First-principles data

crystal	symmetry	functional	result
Br6HgNb	C2/m	r2SCAN+rVV10	unit cell volume 492.5 Å³; number of atoms in the cell 16
AsBi3Zr5	P6_3/mcm	LAK	unit cell volume 424.5 Å³; number of atoms in the cell 18
Ga3BNSb3	Cm	DFT-PBEsol	unit cell volume (16 atoms) 343.5 Å³; volume per atom 21.47 Å³
Mo5TaV2	I4/mmm	r2SCAN+SOC	unit cell volume (16 atoms) 243.8 Å³
α-OsP4	-	DFT-HSE06	unit cell volume 153.1 Å³; number of atoms in the cell 10
CoNi3Mn4O12	C2/m	PBE+U	unit cell volume (40 atoms) 386.4 Å³
C5Hf4Nb	I4/m	DFT-PBEsol	unit cell volume 238.9 Å³; number of atoms in the cell 20; volume per atom 11.94 Å³
LiO8V3	P2_1/m	vdW-DF2	unit cell volume 286.8 Å³; number of formula units Z 2
ordered Sn0.5Si0.5Se2	P-1	PET-OMat-S+D3(BJ) (machine-learned potential)	unit cell volume 142.5 Å³; number of atoms in the cell 6
Ti2MoB2	P4/mbm	BEEF-vdW	unit cell volume 115.3 Å³; number of formula units Z 2
HgPb4SeTe4	I4/mmm	SevenNet-l3i5 (machine-learned potential)	unit cell volume 676.9 Å³; number of atoms in the cell 20
Sr3MgPd3	Cmcm	DFT-r2SCAN	unit cell volume (28 atoms) 734.1 Å³
GeNi3	P6_3/mmc	PET-OMat-S (machine-learned potential)	unit cell volume 90.92 Å³; number of atoms in the cell 8; volume per atom 11.37 Å³
Ag4Au3CuP4	I-42m	HISS	unit cell volume (Z = 2) 419.0 Å³
Ge5Si3	Pm	DFT-HSE06	unit cell volume 173.9 Å³; number of formula units Z 1; volume per atom 21.74 Å³
YVO4	I41/amd	r2SCAN+U	unit cell volume (24 atoms) 319.4 Å³; volume per atom 13.31 Å³